Calculated properties

| crystal | space group | system | method | remark | result | measured |
|---|---|---|---|---|---|---|
| Ru3UB2 | P6/mmm, #191 | - | r2SCAN meta-GGA | - | B_0 252 GPa | - |
| AgAsO3 | C2/m, #12 | - | r2SCAN with spin–orbit coupling | The undoped crystal's own electrons and holes change the coefficient by 10 μV/K or more up to 10¹⁹ per cm³ at 900 K, and the second set's often at heavier doping and lower temperature too. Those values, of which some even have their sign reversed, hang on the gap, and on giving electrons and holes the same relaxation time. r2SCAN usually makes a gap too narrow. HSE06 gives these bands a gap of 1.97 eV | intrinsic thermopower at 600 K with a scattering rate proportional to the density of states -695 μV K⁻¹; intrinsic thermopower at 900 K with a scattering rate proportional to the density of states -463 μV K⁻¹ | - |
| NiSc5 | C2/m, #12 | - | r2SCAN meta-GGA | metallic, and in good metals electrons carry most of the heat | Pugh ratio (K/G) 1.77; longitudinal elastic wave velocity (v_l) 5.58 km/s; transverse wave speed c_T 3.17 km/s; average speed of sound 3.52 km/s; characteristic Debye temperature Θ 375 K; amorphous limit of the lattice thermal conductivity 0.85 W/(m·K) | - |
| Ir2SnS5 | P2/m, #10 | - | r2SCAN+rVV10 | - | Pugh ratio (K/G) 1.65; longitudinal elastic wave velocity (v_l) 3.82 km/s; transverse wave speed c_T 2.21 km/s; average speed of sound 2.45 km/s; characteristic Debye temperature Θ 272 K; amorphous limit of the lattice thermal conductivity 0.64 W/(m·K) | - |
| Al3AgAs2Te2 | P-4m2, #115 | - | r2SCAN meta-GGA | - | lowest ω_opt(Γ) (< 0 if imaginary) 33.29 cm-1; mean high-frequency relative permittivity 8.006; isotropically averaged refractive index n(λ → ∞) 2.829 | - |
| OsO2F3 | Pc, #7 | - | r2SCAN+rVV10 | - | E_above_hull 22 meV atom⁻¹; E_coh 4.37 eV/atom; ρ_calc 6.03 g cm⁻³; ΔH_f (incl. SOC) -1.553 eV/atom | - |
| PdPrSi | P21/c, #14 | - | r2SCAN meta-GGA | - | ΔH_f -0.97 eV/atom | - |
| barium metatantalate | C2/m, #12 | - | HISS | - | calculated E_g (direct) 6.530 eV | BaTa2O6 (tetragonal, P4/mbm): band gap 3.8 eV |
| AlGa4InNAs5 | Cm, #8 | - | r2SCAN meta-GGA | - | ΔH_f -0.39 eV/atom | - |
| CrMo2Nb3N6 | C2/m, #12 | - | HSE06 hybrid DFT | not the ground state; doubtful | average DOS within approximately ±0.4 eV of the Fermi level 0.351 states/eV per atom | - |
| ZrNb2C3 | Immm | - | r2SCAN meta-GGA | - | mean Bader atomic volume of zirconium 10.8 Å^3; mean Bader atomic volume of niobium 11.2 Å^3; mean Bader atomic volume of carbon 12.5 Å^3 | - |
| zinc silicon nitride | I-42d, #122 | +2% biaxial strain in the (110) plane | DFT-LDA | - | calculated E_g (direct) 3.286 eV | - |
| CuMo2C | P63/mmc, #194 | - | SevenNet-l3i5 (machine-learned potential) | - | lowest ω_opt(Γ) (< 0 if imaginary) 56.23 cm-1 | - |
| RbBeF3 | P212121 | - | r2SCAN meta-GGA | - | maximum phonon frequency 1016 cm-1; ω_LO,max at Γ 1016 cm-1; average phonon wavenumber 334 cm-1; Debye temperature from the mean phonon frequency 640 K; max. phononic bandgap width 64 cm-1; vibrational zero-point energy 62.0 meV atom⁻¹ | - |
| AlAuCuSc | F-43m, #216 | - | r2SCAN meta-GGA | - | calculated band gap with SOC 0.00 eV | - |
| CS2 | P42/mnm | - | r2SCAN+rVV10 | - | unit-cell parameter a 5.229 angstrom; unit-cell edge length c 5.780 angstrom; ρ_calc 1.600 g cm⁻³; mean distance to the closest neighbouring atom 1.552 angstrom; shortest C–neighbor distance in the first coordination shell 1.552 angstrom; longest C–X distance (X = first-shell neighbor) 1.552 angstrom | CS2 (Cmce): density 1.554 g/cm³ |
| AuLa3Si3 | Imm2, #44 | - | r2SCAN meta-GGA | - | lanthanum 5d density of states at the Fermi energy per eV per lanthanum atom 0.69; lanthanum 4f density of states at the Fermi energy per eV per lanthanum atom 0.066; gold 5d density of states at the Fermi energy per eV per gold atom 0.069; silicon 3p density of states at the Fermi energy per eV per silicon atom 0.19 | - |
| Mo2Ti2N3 | C2/m, #12 | - | HISS | - | calculated band gap 0.00 eV | - |
| NaKRbCl3 | P21/m, #11 | - | r2SCAN+rVV10 | - | hole effective mass along a 0.72 m0; b-axis hole effective mass 36 m0 | - |
| Co4MgSc(110) surface | F-43m, #216 | ScMgCo2-terminated, with 2 Co beneath and, on the other side, terminated by 2 Co, with ScMgCo2 beneath | r2SCAN meta-GGA | - | surface energy averaged over both terminations 2.07 J/m^2; mean direction-averaged surface stress (tensile positive) 0.9 N/m | - |
| ordered MgTe0.5Se0.5 | P3m1, #156 | Mg interstitial, in the growth that favours it most | r2SCAN+rVV10 with HSE06 band edges | further charges may be stable | defect formation energy E^f for a mid-gap Fermi level 0.55 eV | - |
| φ-In2Ag | - | Ag 3d core level, reference: silver, in space group 225 | r2SCAN meta-GGA | - | BE relative to E_F 368.94 eV; shift in binding energy 0.64 eV; initial-state term of the binding energy shift ΔE_B 0.65 eV; screening contribution to ΔE_B -0.01 eV | - |
| Sr3Al2Si2 | Immm | electrons | HSE06 with spin–orbit coupling | - | maximum S²σ/τ at 300 K 0.030 ×10¹⁰ W/(m K² s); maximum S²σ/τ at 600 K 0.22 ×10¹⁰ W/(m K² s); maximum S²σ/τ at 900 K 0.56 ×10¹⁰ W/(m K² s) | - |
| Ga5In3P5As3 | Pmm2, #25 | - | LAK | - | directional harmonic mean hole mass ⟨1/m_h*⟩⁻¹ 0.261 m0 | - |
| orthorhombic cesium lead bromide | - | - | r2SCAN+rVV10 | - | B_0 19 GPa | bulk modulus 15.5 GPa |
| PdHoLaSe3 | P21/m, #11 | - | r2SCAN meta-GGA | - | La 5d orbital occupancy per atom 1.8; La 4f orbital occupancy per atom 0.2; occupied La 4f band center relative to the valence band maximum -2.13 eV; Ho 5d orbital occupancy per atom 1.9; Pd 4d orbital occupancy per atom 9.3; occupied Pd 4d band center relative to the valence band maximum -2.22 eV | - |
| Ba3Si2B6O16 | P-1, #2 | electrons | r2SCAN with spin–orbit coupling | - | Seebeck coefficient (1e+18 cm⁻³ doping, 900 K) -596 μV K⁻¹; Seebeck coefficient (1e+19 cm⁻³ doping, 900 K) -398 μV K⁻¹; Seebeck coefficient (1e+20 cm⁻³ doping, 900 K) -213 μV K⁻¹; Seebeck coefficient (1e+21 cm⁻³ doping, 900 K) -85 μV K⁻¹ | - |
| Au/CdS(0001) interface | - | - | r2SCAN meta-GGA | - | interfacial energy 0.509 J/m^2 | - |
| MnHg2F6 | C2/m, #12 | - | r2SCAN+U+rVV10 | - | largest atomic magnetic moment 3.84 μ_B; net magnetization 0.39 T; magnitude of the spin polarisation of the Fermi-level density of states 57 % | - |
| ordered RbI0.25Cl0.75 | I4/mmm, #139 | - | r2SCAN+rVV10 | - | DOS effective mass m_d* of the conduction band 0.41 m0; effective density of states in the conduction band at 300 K 6.5e+18 per cm³; energy separation to the next conduction band 0.84 eV; effective mass of holes 1.9 m0; density of states effective mass of holes 7.2 m0; effective valence band density of states (300 K) 4.8e+20 per cm³ | - |
| BiMgSc2 | P4/mmm, #123 | - | r2SCAN meta-GGA | - | plasma frequency ω_p 0.83 eV; rms Fermi velocity ⟨v_F²⟩^(1/2) 2.18 ×10⁵ m/s; interconnect figure of merit ρλ 205 ×10⁻¹⁶ Ω m²; lowest free-carrier plasma energy 0.76 eV; largest intraband plasma frequency 0.96 eV; ρλ product along the best axis 182 ×10⁻¹⁶ Ω m² | - |
| NdNi9In2 | P4/mbm | - | r2SCAN meta-GGA | - | non-4f contribution to the total magnetic moment 0.00 μB per formula unit | - |